Calculated properties

Within PBEsol, ZnHg3Se4 in Amm2 is found to have an energy of formation of -0.3 eV/atom.
Within r²SCAN shifted to the HSE06 gap, K2SrPuF8 in No. 119 is found to have an onset of direct absorption at 1 per μm of 6.05 eV, a calculated onset above band gap of 2.13 eV, an onset of direct absorption at 10 per μm of 6.14 eV, a direct absorption at 589 nm of 0.00 per μm and an efficiency of an ideal solar cell 0.5 μm thick by direct absorption of 0.0 %.
La5Sn2Bi in No. 140 was studied in r²SCAN, where its states at the Fermi level equals 0.63 per eV per atom.
Within r²SCAN+U+rVV10 shifted to the HSE06 gap, MnVCl6 in No. 1 is found to have a calculated onset above band gap of 0.02 eV, an onset of direct absorption at 10 per μm of 1.65 eV, a direct absorption at 589 nm of 1.4 per μm and an efficiency of an ideal solar cell 0.5 μm thick by direct absorption of 29.0 %.
IrPt2Al2 in No. 164 was studied in WC, where its energy of formation equals -0.8 eV/atom.
Within r²SCAN, La5Pt6 in Cmmm is found to have a permittivity at 633 nm (ε1) of 8.1 and a permittivity at 633 nm (ε2) of 17.
Within r²SCAN, the (101) face of Ba4In2O in No. 141 is found to have a work function of 2.1 eV.
Within r²SCAN+rVV10, ordered W0.75Mo0.25Te1.5Se0.5 in No. 187 (at 600 kelvin) is found to have a frequency below which heat is carried (50%) of 54 cm-1 and a frequency below which heat is carried (90%) of 94 cm-1.
A sheet of Hf2TiTe6 in C2/m (2 layers) was studied in r²SCAN+D3(BJ), where its cleavage energy equals 0.3 J/m2.
Pb2SnZr3O9 in No. 123 was studied in MACE-MPA-0 (machine-learned potential), where its energy of formation equals -2.5 eV/atom.
Within r²SCAN, Ta3Nb2Ru in No. 74 is found to have a mean energy of a set of vacancies of 3.24 eV.
Within r²SCAN+rVV10, KSnH in No. 11 is found to have a hole density of states mass of 1.8 m_e, an effective density of valence states at 300 K of 6.1e+19 per cm³ and a distance to the next valence band of 0.49 eV.
Au2GeSb in R3m was studied in rev-vdW-DF2, where its energy of formation equals 0.0 eV/atom.
MgAg2In in No. 194 was studied in r²SCAN, where its mean Bader basin volume (Mg) equals 7.1 Å³, its mean Bader basin volume (Ag) equals 23.9 Å³ and its mean Bader basin volume (In) equals 23.8 Å³.
Within r²SCAN, the (302) face of Mn3Se2S4 in No. 14 is found to have a surface energy of 0.6 J/m2.
Ce4UO8S2 in No. 166 was studied in r²SCAN+rVV10, where its mean Bader charge (Ce) equals 2.23 e, its mean Bader charge (U) equals 2.83 e, its mean Bader charge (O) equals -1.24 e and its mean Bader charge (S) equals -0.91 e.